First-principles data

Al1 Dy3 Ni1 S7 [P63] / DFT-r2SCAN / average volume per atom: 20.2 Å^3/atom